DFT results

formula & symmetry & functional & result \\
\hline
AgCu3Co2Sn2 & R3m, No. 160 & MACE-MPA-0 (machine-learned potential) & cell volume V (hexagonal axes) 353.9 Å³; number of formula units Z 3 \\
β-lithium antimonide & - & r²SCAN & cell volume V 281.8 Å³; number of atoms in the cell 16 \\
Co2NiSi3P6 & C2, No. 5 & MACE-MPA-0 (machine-learned potential) & unit cell volume (24 atoms) 395.2 Å³; volume per atom 16.47 Å³ \\
PbY2O2 & I4/mmm & GGA-PBEsol & unit cell volume (Z = 2) 200.8 Å³ \\
CuZrSe2 & P-3m1, No. 164 & GGA-PBEsol & unit-cell volume 73.70 Å³; number of formula units Z 1 \\
AlB2-type hafnium diboride & - & GGA-PBEsol & volume of the unit cell (3 atoms) 29.19 Å³; volume per atom 9.731 Å³ \\
HgAlInTe4 & C2 & PBEsol+D3 & unit cell volume (14 atoms) 446.2 Å³ \\
SrScSi4 & I-4m2, No. 119 & r²SCAN & volume of the conventional unit cell 241.6 Å³; number of formula units Z 2 \\
Fe3AlH & Pm-3m, No. 221 & GGA-PBEsol & unit-cell volume (5 atoms) 48.08 Å³; volume per atom 9.616 Å³ \\
TaPt6Ni2 & C2/m, No. 12 & r²SCAN & volume of the unit cell (Z = 2) 260.7 Å³; volume per atom 14.49 Å³ \\
PaMgCSb & P4/nmm, No. 129 & r²SCAN & unit cell volume (8 atoms) 169.6 Å³ \\
TaF5 & Cc & r2SCAN+rVV10 & unit cell volume (24 atoms) 315.4 Å³ \\